DFT results

Calculations on Ba4TiSn3S12 (#107) with DFT-r2SCAN (remark: doubtful: the cell and its end members may not have kept one structure) yield a mixing energy relative to BaTiS3 and BaSnS3 in the P4mm structure of 23.42 meV atom⁻¹.